DFT results

At the r²SCAN+rVV10 level, K2HgSe2 (C2/m) shows an energy above the convex hull of 22 meV per atom, an E_coh of 2.57 eV per atom, a density of 4.05 g cm⁻³ and a DFT+SOC formation energy of -0.982 eV per atom.